Simulation summary

According to r2SCAN+U, MnTiWO6 in P-31c, No. 163 has an electric field gradient V_zz at Mn of 0.23 ×10²¹ V/m², a manganese electric field gradient (EFG) asymmetry parameter of 0.00, an abs(C_Q) for Mn of 1.85 MHz, a position of the highest-frequency peak in the manganese NQR spectrum of 0.556 MHz, an electric field gradient V_zz at Ti of 1.14 ×10²¹ V/m² and a titanium electric field gradient (EFG) asymmetry parameter of 0.00.

According to r2SCAN meta-GGA, Ni21Si2B6 in Fm-3m, No. 225 has an electric field gradient V_zz at Si of 0.00 ×10²¹ V/m², an electric field gradient V_zz at B of 0.30 ×10²¹ V/m², a boron electric field gradient (EFG) asymmetry parameter of 0.00, an abs(C_Q) for B of 0.297 MHz and a position of the highest-frequency peak in the boron NQR spectrum of 0.149 MHz.

According to r2SCAN meta-GGA, ZrPt4 in Imma has an electric field gradient V_zz at Zr of 2.61 ×10²¹ V/m², a zirconium electric field gradient (EFG) asymmetry parameter of 0.23, an abs(C_Q) for Zr of 11.1 MHz and a position of the highest-frequency peak in the zirconium NQR spectrum of 3.29 MHz.

According to r2SCAN+rVV10, TlBaPaS4 in I4mm, No. 107 has an electric field gradient V_zz at Pa of -12.6 ×10²¹ V/m² and a protactinium electric field gradient (EFG) asymmetry parameter of 0.00.

At the r2SCAN meta-GGA level, TaCo2Pd in P4/mmm, No. 123 shows an electric field gradient V_zz at Ta of 0.69 ×10²¹ V/m², a tantalum electric field gradient (EFG) asymmetry parameter of 0.00, an abs(C_Q) for Ta of 52.8 MHz, a position of the highest-frequency peak in the tantalum NQR spectrum of 11.3 MHz, an electric field gradient V_zz at Co of -0.57 ×10²¹ V/m² and a cobalt electric field gradient (EFG) asymmetry parameter of 0.63.

According to r2SCAN meta-GGA, Li2PuZr2Se6 in C2/m, No. 12 has an electric field gradient V_zz at Li of 0.03 ×10²¹ V/m², an electric field gradient V_zz at Zr of 1.55 ×10²¹ V/m², a zirconium electric field gradient (EFG) asymmetry parameter of 0.95, an abs(C_Q) for Zr of 6.62 MHz and a position of the highest-frequency peak in the zirconium NQR spectrum of 1.77 MHz.

At the r2SCAN+U level, Rb3Cu2F7 in I4/mmm, No. 139 shows an electric field gradient V_zz at Cu of 29.7 ×10²¹ V/m², a copper electric field gradient (EFG) asymmetry parameter of 0.00, an abs(C_Q) for Cu of 158 MHz and a position of the highest-frequency peak in the copper NQR spectrum of 79.1 MHz.

According to r2SCAN meta-GGA, Ba2Sr2CaTi5O15 in Pm, No. 6 has an electric field gradient V_zz at Ca of 0.45 ×10²¹ V/m², a calcium electric field gradient (EFG) asymmetry parameter of 0.69, an abs(C_Q) for Ca of 0.442 MHz and a position of the highest-frequency peak in the calcium NQR spectrum of 0.090 MHz.

According to r2SCAN+rVV10, LiTl2AcCl6 in P21/c has an electric field gradient V_zz at Ac of -2.37 ×10²¹ V/m² and an actinium electric field gradient (EFG) asymmetry parameter of 0.55.

At the r2SCAN meta-GGA level, Ba2ZnGe2OS6 in P-42_1m, No. 113 shows an electric field gradient V_zz at O of 11.1 ×10²¹ V/m², an oxygen electric field gradient (EFG) asymmetry parameter of 0.63, an abs(C_Q) for O of 6.85 MHz and a position of the highest-frequency peak in the oxygen NQR spectrum of 1.93 MHz.

At the r2SCAN meta-GGA level, YPt6In in P4/mmm, No. 123 shows an electric field gradient V_zz at Y of -0.03 ×10²¹ V/m², an electric field gradient V_zz at In of -0.72 ×10²¹ V/m², an indium electric field gradient (EFG) asymmetry parameter of 0.00, an abs(C_Q) for In of 13.5 MHz and a position of the highest-frequency peak in the indium NQR spectrum of 2.24 MHz.

At the r2SCAN+U level, CuAsTeO6 in P-31c, No. 163 shows an electric field gradient V_zz at Cu of -1.85 ×10²¹ V/m², a copper electric field gradient (EFG) asymmetry parameter of 0.00, an abs(C_Q) for Cu of 9.85 MHz, a position of the highest-frequency peak in the copper NQR spectrum of 4.92 MHz, an electric field gradient V_zz at As of 2.12 ×10²¹ V/m² and an arsenic electric field gradient (EFG) asymmetry parameter of 0.00.

According to r2SCAN meta-GGA, Ni4Pt in I4/m, No. 87 has an electric field gradient V_zz at Ni of 0.70 ×10²¹ V/m², a nickel electric field gradient (EFG) asymmetry parameter of 0.01, an abs(C_Q) for Ni of 2.72 MHz and a position of the highest-frequency peak in the nickel NQR spectrum of 1.36 MHz.

According to r2SCAN meta-GGA, Be2Si2As3P in C2, No. 5 has an electric field gradient V_zz at Be of -0.078 ×10²¹ V/m², a beryllium electric field gradient (EFG) asymmetry parameter of 0.26, an abs(C_Q) for Be of 0.100 MHz, a position of the highest-frequency peak in the beryllium NQR spectrum of 0.051 MHz, an electric field gradient V_zz at Si of 0.22 ×10²¹ V/m² and a silicon electric field gradient (EFG) asymmetry parameter of 0.41.

At the r2SCAN+rVV10 level, Y5Te5S2 in C2/m, No. 12 shows an electric field gradient V_zz at S of -1.50 ×10²¹ V/m², a sulfur electric field gradient (EFG) asymmetry parameter of 0.45, an abs(C_Q) for S of 2.51 MHz and a position of the highest-frequency peak in the sulfur NQR spectrum of 1.30 MHz.

At the r2SCAN meta-GGA level, CsBC3BrF9 in P2_13, No. 198 shows an electric field gradient V_zz at Cs of 0.95 ×10²¹ V/m², a cesium electric field gradient (EFG) asymmetry parameter of 0.00, an abs(C_Q) for Cs of 0.079 MHz, a position of the highest-frequency peak in the cesium NQR spectrum of 0.017 MHz, an electric field gradient V_zz at B of 1.86 ×10²¹ V/m² and a boron electric field gradient (EFG) asymmetry parameter of 0.00.

According to r2SCAN+rVV10, Ba2LaNpS6 in P2_1/c, No. 14 has an electric field gradient V_zz at Ba of -5.05 ×10²¹ V/m², a barium electric field gradient (EFG) asymmetry parameter of 0.24, an abs(C_Q) for Ba of 28.8 MHz, a position of the highest-frequency peak in the barium NQR spectrum of 14.5 MHz, an electric field gradient V_zz at La of 2.10 ×10²¹ V/m² and a lanthanum electric field gradient (EFG) asymmetry parameter of 0.89.

At the r2SCAN meta-GGA level, Y8MgAg2 in C2/m, No. 12 shows an electric field gradient V_zz at Mg of 0.14 ×10²¹ V/m², a magnesium electric field gradient (EFG) asymmetry parameter of 0.52, an abs(C_Q) for Mg of 0.675 MHz, a position of the highest-frequency peak in the magnesium NQR spectrum of 0.193 MHz, an electric field gradient V_zz at Ag of -9.51 ×10²¹ V/m² and a silver electric field gradient (EFG) asymmetry parameter of 0.33.

At the r2SCAN meta-GGA level, BaZnAlF7 in P21/c shows an electric field gradient V_zz at Ba of 6.56 ×10²¹ V/m², a barium electric field gradient (EFG) asymmetry parameter of 0.80, an abs(C_Q) for Ba of 37.4 MHz, a position of the highest-frequency peak in the barium NQR spectrum of 20.6 MHz, an electric field gradient V_zz at Zn of 2.19 ×10²¹ V/m² and a zinc electric field gradient (EFG) asymmetry parameter of 0.60.

According to r2SCAN+U+rVV10, Cu2VBr6 in C2/c has an electric field gradient V_zz at Cu of -4.03 ×10²¹ V/m², a copper electric field gradient (EFG) asymmetry parameter of 0.66, an abs(C_Q) for Cu of 21.5 MHz, a position of the highest-frequency peak in the copper NQR spectrum of 11.5 MHz, an electric field gradient V_zz at V of -6.70 ×10²¹ V/m² and a vanadium electric field gradient (EFG) asymmetry parameter of 0.22.

At the r2SCAN+U level, Ag2CrO2 in P-3m1 shows an electric field gradient V_zz at Ag of -11.6 ×10²¹ V/m², a silver electric field gradient (EFG) asymmetry parameter of 0.00, an electric field gradient V_zz at Cr of 2.64 ×10²¹ V/m², a chromium electric field gradient (EFG) asymmetry parameter of 0.00, an abs(C_Q) for Cr of 9.56 MHz and a position of the highest-frequency peak in the chromium NQR spectrum of 4.78 MHz.

At the r2SCAN+U level, MnNb4O12 in P1, No. 1 shows an electric field gradient V_zz at Mn of -1.82 ×10²¹ V/m², a manganese electric field gradient (EFG) asymmetry parameter of 0.60, an abs(C_Q) for Mn of 14.6 MHz and a position of the highest-frequency peak in the manganese NQR spectrum of 4.12 MHz.

At the r2SCAN+U level, YbMnSi2O7 in C2, No. 5 shows an electric field gradient V_zz at Mn of 5.98 ×10²¹ V/m², a manganese electric field gradient (EFG) asymmetry parameter of 0.03, an abs(C_Q) for Mn of 47.7 MHz, a position of the highest-frequency peak in the manganese NQR spectrum of 14.3 MHz, an electric field gradient V_zz at Si of 2.60 ×10²¹ V/m² and a silicon electric field gradient (EFG) asymmetry parameter of 0.79.

At the r2SCAN meta-GGA level, HfTi2Sn in P4/mmm shows an electric field gradient V_zz at Hf of -17.0 ×10²¹ V/m², a hafnium electric field gradient (EFG) asymmetry parameter of 0.00, an abs(C_Q) for Hf of 1385 MHz, a position of the highest-frequency peak in the hafnium NQR spectrum of 297 MHz, an electric field gradient V_zz at Ti of -5.69 ×10²¹ V/m² and a titanium electric field gradient (EFG) asymmetry parameter of 0.01.

At the r2SCAN meta-GGA level, ScZrPdZn in P4mm, No. 99 shows an electric field gradient V_zz at Zn of 1.71 ×10²¹ V/m², a zinc electric field gradient (EFG) asymmetry parameter of 0.00, an abs(C_Q) for Zn of 5.05 MHz and a position of the highest-frequency peak in the zinc NQR spectrum of 1.51 MHz.

According to r2SCAN meta-GGA, Ag2GaAl in Pmm2, No. 25 has an electric field gradient V_zz at Ga of -3.25 ×10²¹ V/m², a gallium electric field gradient (EFG) asymmetry parameter of 0.24, an abs(C_Q) for Ga of 13.4 MHz, a position of the highest-frequency peak in the gallium NQR spectrum of 6.79 MHz, an electric field gradient V_zz at Al of -1.46 ×10²¹ V/m² and an aluminum electric field gradient (EFG) asymmetry parameter of 0.87.

At the r2SCAN meta-GGA level, Ni6AlSn in P4/mmm, No. 123 shows an electric field gradient V_zz at Al of -0.13 ×10²¹ V/m², an aluminum electric field gradient (EFG) asymmetry parameter of 0.00, an abs(C_Q) for Al of 0.468 MHz, a position of the highest-frequency peak in the aluminum NQR spectrum of 0.141 MHz, an electric field gradient V_zz at Sn of 3.19 ×10²¹ V/m² and a tin electric field gradient (EFG) asymmetry parameter of 0.00.

According to r2SCAN meta-GGA, Ba8SrAu5 in C2/m has an electric field gradient V_zz at Sr of -0.90 ×10²¹ V/m², a strontium electric field gradient (EFG) asymmetry parameter of 0.20 and an abs(C_Q) for Sr of 6.61 MHz.

According to r2SCAN+rVV10, CsCeSeF2 in Cmcm, No. 63 has an electric field gradient V_zz at F of 0.24 ×10²¹ V/m² and a fluorine electric field gradient (EFG) asymmetry parameter of 0.13.

According to r2SCAN+rVV10, Fr2MgSe2 in Ibam, No. 72 has an electric field gradient V_zz at Se of -4.36 ×10²¹ V/m² and a selenium electric field gradient (EFG) asymmetry parameter of 0.17.

According to r2SCAN meta-GGA, MnFeSi2 in P4/mmm, No. 123 has an electric field gradient V_zz at Mn of 2.74 ×10²¹ V/m², a manganese electric field gradient (EFG) asymmetry parameter of 0.00, an abs(C_Q) for Mn of 21.9 MHz, a position of the highest-frequency peak in the manganese NQR spectrum of 6.56 MHz, an electric field gradient V_zz at Fe of -0.79 ×10²¹ V/m² and an iron electric field gradient (EFG) asymmetry parameter of 0.00.

According to r2SCAN meta-GGA, LaAuGa in Imm2, No. 44 has an electric field gradient V_zz at Ga of 3.99 ×10²¹ V/m², a gallium electric field gradient (EFG) asymmetry parameter of 0.07, an abs(C_Q) for Ga of 16.5 MHz and a position of the highest-frequency peak in the gallium NQR spectrum of 8.26 MHz.